compound, space group, functional, remark, result
PrTbH2I4, P-6m2, r2SCAN+rVV10, -, unit cell volume (8 atoms) 222.4 Å³
Fe8MgCa4O17, #5, r2SCAN+U, -, unit cell volume 708.6 Å³; number of formula units Z 2; volume per atom 11.81 Å³
NiLa4O8, #65, r2SCAN+U, -, unit cell volume (Z = 2) 358.5 Å³
CaAs2O6, C2/m, DFT-PBEsol, doubtful, unit cell volume 267.3 Å³; number of formula units Z 2
Zn3CdGe2Pb2As8, #5, PET-MAD-S 1.6 (machine-learned potential), -, unit cell volume 806.9 Å³; number of formula units Z 2; volume per atom 25.21 Å³
Pb4B2O10S, #14, DFT-HSE06, -, cell volume V (68 atoms) 1028 Å³; volume per atom 15.12 Å³
BaAgI3, C2/m, r2SCAN+D4, -, conventional cell volume 815.9 Å³; number of atoms in the cell 20; volume per atom 40.80 Å³
SnAl2MgAs4, #121, PBE0, -, unit cell volume (Z = 2) 401.2 Å³
AlBN2, #146, MACE-MPA-0+D3(BJ) (machine-learned potential), -, "unit cell volume (hexagonal axes, Z = 9) 350.0 Å³"
NiCO3 (nickel carbonate), #167, "r2SCAN+U, at 300 K with vibrations", -, unit cell volume (hexagonal axes) 274.2 Å³; number of formula units Z 6; volume per atom 9.140 Å³
Y4Ge3Si, Pmm2, DFT-r2SCAN, -, unit-cell volume 179.7 Å³; number of atoms in the cell 8; volume per atom 22.46 Å³
ZrHf2S4TeSe, #8, PET-OMAD-S+D3(BJ) (machine-learned potential), -, cell volume (Z = 2) 399.6 Å³